Compound	Space group	Functional	Result
rhombohedral MoB2	-	PET-OMat-S (machine-learned potential)	volume of the conventional unit cell (hexagonal axes, Z = 6) 165.5 Å³
BaSrPt2As2	P-3m1	PET-OMat-S (machine-learned potential)	unit-cell volume 152.6 Å³; number of formula units Z 1
BiTlSeTe	R3m, no. 160	SevenNet-l3i5 (machine-learned potential)	unit cell volume (hexagonal axes, Z = 3) 403.1 Å³
CuMo	Pmma, no. 51	r2SCAN+SOC	unit cell volume (4 atoms) 54.44 Å³; volume per atom 13.61 Å³
BiLaS3	P2_1/m, no. 11	r2SCAN+rVV10	unit cell volume 989.2 Å³; number of formula units Z 8
beta-Pd2As	-	DFT-r2SCAN	volume of the conventional unit cell 141.0 Å³; number of atoms in the cell 9; volume per atom 15.67 Å³
LiCu2Be3	P6/mmm	DFT-PBE	unit-cell volume (Z = 1) 66.12 Å³
GaInCu2Se2O2	Fmm2, no. 42	DFT-PBEsol	volume of the unit cell 541.9 Å³; number of atoms in the cell 32
ThZr3N	Pmn21	DFT-r2SCAN	unit cell volume 215.0 Å³; number of atoms in the cell 10
Cu2AgIr3	P3m1, no. 156	DFT-PBEsol	conventional cell volume 82.30 Å³; number of atoms in the cell 6
Ni3ZnO4	Cmmm, no. 65	r2SCAN+U	conventional cell volume (16 atoms) 148.8 Å³; volume per atom 9.300 Å³
SrBa2As2	P-3m1, no. 164	DFT-PBEsol	conventional cell volume (Z = 1) 174.9 Å³
Bi2STeSe	P2/m, no. 10	rVV10	cell volume (10 atoms) 309.2 Å³; volume per atom 30.92 Å³
monoclinic CoBa2Si2O7	-	r2SCAN+U	unit cell volume (Z = 4) 718.6 Å³
Hg2CuTe2I	Cmc2_1, no. 36	r2SCAN+rVV10	volume of the unit cell 778.1 Å³; number of atoms in the cell 24
vacancy-ordered double perovskite Cs2TeBr6	Fm-3m, no. 225	rev-vdW-DF2	volume of the unit cell (36 atoms) 1295 Å³
ScCu3Ho2O6	P6_3/mcm, no. 193	DFT-r2SCAN	unit cell volume 341.5 Å³; number of formula units Z 2
C3Si	P3m1, no. 156	DFT-PBE	unit cell volume 32.75 Å³; number of atoms in the cell 4
TlBiIn2I6	R3	r2SCAN+rVV10	volume of the unit cell (hexagonal axes, Z = 3) 1357 Å³
SnSbSeSF	C2/m	HSE06+D3	cell volume V 441.4 Å³; number of formula units Z 4
PbSn2Pt3	R32, no. 155	MACE-MPA-0 (machine-learned potential)	unit cell volume (hexagonal axes) 776.4 Å³; number of atoms in the cell 36
Ba2CdCl6	P21/c	r2SCAN+rVV10	unit cell volume (18 atoms) 508.0 Å³
SnAuCu2	Fm-3m, no. 225	DFT-PBEsol	unit cell volume 247.6 Å³; number of atoms in the cell 16
SnN2	Pa-3	DFT-r2SCAN	conventional cell volume 131.6 Å³; number of atoms in the cell 12; volume per atom 10.97 Å³